First-principles data

r2SCAN predicts that Al₂Ni₄La₃ (C2/m) has a volume of the unit cell of 357.7 Å³ and a number of formula units Z of 2.

r2SCAN predicts that SrScO (P2/m) has a volume of the unit cell (Z = 16) of 1284 Å³ and a volume per atom of 26.74 Å³.

PBEsol gives CdHg2ZnS3Se (Pm) a volume of the unit cell (8 atoms) of 194.3 Å³.

r2SCAN predicts that Co10GeB3 (Fm-3m) has a volume of the unit cell (112 atoms) of 1103 Å³.

PET-MAD-S 1.6 (machine-learned potential) predicts that ordered Sn₁.₅Ge₂.₅Pb₃ (Cm) has a volume of the unit cell (28 atoms) of 932.4 Å³.

PET-MAD-S 1.6 (machine-learned potential) gives GaTi₂C MAX phase (P6₃/mmc) a volume of the unit cell of 109.1 Å³ and a number of atoms in the cell of 8.

HSE06+D3(BJ) predicts that trimethylamine borane (R3m) has a volume of the unit cell (hexagonal axes, 51 atoms) of 386.1 Å³ and a volume per atom of 7.571 Å³.

r2SCAN+rVV10 predicts that Cu₃PTe₄ (I-42m) has a volume of the unit cell (Z = 2) of 403.4 Å³.

r2SCAN gives CaCu3Sn4O12 (Im-3) a volume of the unit cell of 450.0 Å³ and a number of atoms in the cell of 40.

MACE-MPA-0 (machine-learned potential) gives GaSc₂In₃Cu₆O₁₂ (P-31m) a volume of the unit cell of 322.8 Å³ and a number of formula units Z of 1.

r2SCAN+U predicts that CaPuO₈Se₂ (P-1) has a volume of the unit cell (Z = 2) of 370.8 Å³.

optB88-vdW predicts that SrAs₂Se₂S₂ (P1) has a volume of the unit cell of 196.6 Å³ and a number of atoms in the cell of 7.

r2SCAN predicts that theta-aluminium oxide has a volume of the unit cell of 187.4 Å³, a number of atoms in the cell of 20 and a volume per atom of 9.370 Å³.

rVV10 gives C₁₄H₂₀AgF₁₂N₂O₂ (P2/c) a volume of the unit cell of 971.4 Å³, a number of atoms in the cell of 102 and a volume per atom of 9.524 Å³.

PBEsol predicts that La2FeCoSi2 (P-4m2) has a volume of the unit cell of 114.7 Å³ and a number of atoms in the cell of 6.

r2SCAN+SOC gives 1T-platinum ditelluride a volume of the unit cell of 78.86 Å³ and a number of atoms in the cell of 3.

SOGGA gives Bi₂VZr₃Nb₃ (P-62m) a volume of the unit cell (9 atoms) of 181.2 Å³ and a volume per atom of 20.13 Å³.

r2SCAN predicts that NbNpTlO₆ (P-31c) has a volume of the unit cell (18 atoms) of 317.2 Å³.

PET-OMAD-S (machine-learned potential) gives InCuPdZr (P-43m) a volume of the unit cell of 267.8 Å³ and a number of formula units Z of 4.

SevenNet-0 (machine-learned potential) predicts that CoGe2 (C2/m) has a volume of the unit cell of 177.3 Å³, a number of formula units Z of 4 and a volume per atom of 14.77 Å³.

LDA predicts that LiAlO2 (I-42d) has a volume of the unit cell of 157.5 Å³, a number of atoms in the cell of 16 and a volume per atom of 9.843 Å³.

HSE06 gives yavapaiite-type BaGe(PO4)2 (C2/m) a volume of the unit cell (24 atoms) of 316.6 Å³ and a volume per atom of 13.19 Å³.

r2SCAN gives Rh₉Zr₃Y₃Si₂ (P-62m) a volume of the unit cell (Z = 1) of 293.6 Å³.

r2SCAN gives ZrAgGa (P-62m) a volume of the unit cell (9 atoms) of 164.0 Å³.

r2SCAN+rVV10 gives ordered In₀.₅Ga₀.₅S (Cm) a volume of the unit cell of 177.1 Å³, a number of atoms in the cell of 8 and a volume per atom of 22.14 Å³.

r2SCAN predicts that Ga₂RhCa₃ (Pnma) has a volume of the unit cell of 619.4 Å³ and a number of formula units Z of 4.

PBEsol predicts that ordered Mg₀.₅Zn₁.₅RhSi (P3m1) has a volume of the unit cell (8 atoms) of 117.9 Å³.

PBE+D3(BJ) gives Al2GaB3N3P3 (P31m) a volume of the unit cell (12 atoms) of 137.9 Å³.

r2SCAN gives La₃TeO₆Cl₃ (P6₃/m) a volume of the unit cell (Z = 2) of 429.0 Å³.

MS0 predicts that PtBaTeS₆ (P-31c) has a volume of the unit cell of 478.7 Å³ and a number of formula units Z of 2.

PBEsol gives AlGaInN₃ (P3m1) a volume of the unit cell (12 atoms) of 148.6 Å³.

r2SCAN predicts that SnPt₂K (P6₃/mmc) has a volume of the unit cell (8 atoms) of 216.1 Å³ and a volume per atom of 27.01 Å³.